Au3TiTe4 in P-43m by r²SCAN+rVV10 => tellurium 5p occupation number per atom 4.4, centre of gravity of the occupied Te 5p states with respect to the Fermi energy -2.92 eV